rhombohedral AgPd3 in R-3m by N12 => volume of the conventional unit cell (hexagonal axes) 183.7 Å³, number of atoms in the cell 12, volume per atom 15.31 Å³
orthorhombic Co2ZnO3 in Cmc21 by r²SCAN+U => volume of the conventional unit cell 285.8 Å³, number of formula units Z 4
trigonal SbB3N2P2 in P3m1 by GGA-PBEsol => volume of the conventional unit cell (Z = 1) 88.98 Å³, volume per atom 11.12 Å³
CuSnAs in P63mc by HSE => volume of the conventional unit cell 135.7 Å³, number of atoms in the cell 6
hexagonal Ga5PdSc3 in P-62m by HSE => volume of the conventional unit cell (Z = 1) 157.3 Å³
trigonal Cr3YNaO8 in P3m1 by PBE+U => volume of the conventional unit cell 155.9 Å³, number of formula units Z 1
LiTl in Pm-3m by LDA => volume of the conventional unit cell (Z = 1) 37.76 Å³
monoclinic ordered Mo0.5W0.5Te2 in C2/m by rev-vdW-DF2 => volume of the conventional unit cell 609.9 Å³, number of atoms in the cell 24, volume per atom 25.41 Å³
monoclinic NpInPb2Cl8 in P2/m by r²SCAN+rVV10 => volume of the conventional unit cell (Z = 1) 380.0 Å³
WMo3S8 in P-6m2 by rVV10 => volume of the conventional unit cell 222.6 Å³, number of formula units Z 1
orthorhombic CdBeSeTe in Pmm2 by r²SCAN+D3(BJ) => volume of the conventional unit cell 99.96 Å³, number of atoms in the cell 4
monoclinic Nb3TaC4 in C2/m by GGA-PBEsol => volume of the conventional unit cell 175.9 Å³, number of formula units Z 2
monoclinic ordered Ga0.25Al0.75As0.75Sb0.25 in Cm by WC => volume of the conventional unit cell (16 atoms) 395.3 Å³
Sn8TeS7 in Cm by r²SCAN+rVV10 => volume of the conventional unit cell (32 atoms) 829.2 Å³
monoclinic InSb2Se3 in C2/m by HSE => volume of the conventional unit cell 732.5 Å³, number of formula units Z 4
tetragonal CrTlAg2F6 in P4/mnc by PBE+U => volume of the conventional unit cell 333.2 Å³, number of atoms in the cell 20, volume per atom 16.66 Å³
cubic Ni7V6Si2 in Fd-3m by GGA-PBE => volume of the conventional unit cell (120 atoms) 1458 Å³, volume per atom 12.15 Å³
tetragonal CdLiCsSe2 in I-4m2 by GGA-PBEsol => volume of the conventional unit cell 275.6 Å³, number of atoms in the cell 10
tetragonal Bi2SmO4Cl in P4/mmm by PET-OMat-S (machine-learned potential) => volume of the conventional unit cell 141.7 Å³, number of formula units Z 1, volume per atom 17.71 Å³
monoclinic ordered HfSn0.5Ge0.5O4 in Pm by MACE-MPA-0+D3(BJ) (machine-learned potential) => volume of the conventional unit cell (12 atoms) 134.7 Å³
monoclinic CuAl2 in C2/c by OFR2 => volume of the conventional unit cell (12 atoms) 169.5 Å³
trigonal AlCuSe2 in P3m1 by LDA => volume of the conventional unit cell (4 atoms) 84.08 Å³
tetragonal Na4SiS4 in P-421c by r²SCAN+rVV10 => volume of the conventional unit cell (Z = 2) 388.4 Å³, volume per atom 21.58 Å³
orthorhombic Ni2Ce3Ge7 in Cmmm by r²SCAN => volume of the conventional unit cell (24 atoms) 459.4 Å³
orthorhombic TaY3N4 in Cmmm by GGA-PBEsol => volume of the conventional unit cell 207.0 Å³, number of formula units Z 2
rhombohedral Al2GaIn2P5 in R3m by r²SCAN => volume of the conventional unit cell (hexagonal axes) 674.9 Å³, number of formula units Z 3
Er2CrFe2Ge5 in Ibam by r²SCAN => volume of the conventional unit cell 671.6 Å³, number of formula units Z 4
trigonal ordered Cd0.25Hg0.375Zn0.375S in P3m1 by GGA-PBE => volume of the conventional unit cell (16 atoms) 386.0 Å³
B20 CoGe by r²SCAN => volume of the conventional unit cell (8 atoms) 95.99 Å³
triclinic RbAlSe2O8 in P-1 by r²SCAN => volume of the conventional unit cell (12 atoms) 188.8 Å³
monoclinic MnO in C2/m by r²SCAN => volume of the conventional unit cell (Z = 4) 98.96 Å³, volume per atom 12.37 Å³
trigonal SnPb2SeTe2 in P-3m1 by r²SCAN+rVV10 => volume of the conventional unit cell 189.6 Å³, number of formula units Z 1